Calculated properties

## Na3Cd2RuO6 (C2/m, No. 12)
r²SCAN shifted to the HSE06 gap results
calculated onset energy in excess of the band gap E_g: 0.00 eV
direct absorption edge (α = 10 μm⁻¹): 2.72 eV
direct absorption coefficient at 589 nm: 0.00 per μm
theoretical maximum power conversion efficiency of a 0.5 μm thick solar cell from direct absorption: 11.8 %

## AuOF (R-3), N on O's site, in equilibrium with the phases into which the crystal would decompose
r²SCAN with HSE06 band edges results
formation energy (charge 0, Fermi level at VBM): 3.18 eV
formation energy (charge -1, Fermi level at VBM): 5.75 eV

## Ti3Al0.5Si0.5C2 (P6_3/mmc, No. 194), random solid solution
r2SCAN results
atomic volume: 12.3 Å³/atom

## SrYF5 (C2/c, No. 15), interstitial H atom, in the growth regime where the defect forms most readily
r²SCAN with HSE06 band edges results
formation energy (charge +1, Fermi level at VBM): -3.62 eV
formation energy (charge 0, Fermi level at VBM): 3.55 eV
formation energy (charge -1, Fermi level at VBM): 8.78 eV

## Ti2WRuN4 (P-6m2, No. 187)
HISS results
density of electronic states g(E) within roughly 0.2 eV on either side of the Fermi level: 0.346 states/eV per atom

## VTeSe (P2/m)
MACE-MPA-0 (machine-learned potential) results
remark: doubtful: it includes the strain energy of another functional's geometry
ΔE_mix vs. P-3m1 VTe2 and P-3m1 VSe2: -9.546 meV per atom

## Lu3Sb2Se (P-3m1, No. 164)
Eliashberg theory (on r²SCAN's linear response, with PBEsol's spin-orbit correction) results
linear specific heat coefficient γ_el (r2SCAN, incl. any SOC correction): 4.82 mJ/(mol K²)
anisotropic Eliashberg T_c (r2SCAN, with any spin-orbit correction): 0.0 K
λ_ep: 0.30
r2SCAN-based isotropic Migdal–Eliashberg critical temperature corrected for spin-orbit interaction where applicable: 0.0 K
λ × mean-squared phonon energy from r2SCAN (SOC correction included, if any): 49 meV²
Allen–Dynes logarithmic average frequency: 11.0 meV

## MgZrIrIn (F-43m, No. 216)
r2SCAN results
average vibrational frequency of the magnesium atoms: 259 cm^-1
average vibrational frequency of the zirconium atoms: 181 cm^-1
average vibrational frequency of the iridium atoms: 103 cm^-1
average vibrational frequency of the indium atoms: 137 cm^-1